DFT results

Within DFT-PBEsol, manganese replacing cadmium in CdCN<sub>2</sub> in R-3m (6.25% Mn doping) is found to have a net spin moment of the cell of 5 μB and a largest spin moment on one atom of 4.237 μB.
Within r2SCAN+D3(BJ), gold replacing magnesium (site 1 of 3) in ordered Mg<sub>0.75</sub>Zn<sub>0.25</sub>O in Cm (1 of 12 replaced) is found to have a net spin moment of the cell of 1 μB and a largest spin moment on one atom of 0.374 μB.